DFT results

A configurationally random alloy of NixCu1−xNb2O6 (x = 0.75) (Pbcn) was studied in r2SCAN+U, where its formation enthalpy equals -2.61 eV atom⁻¹.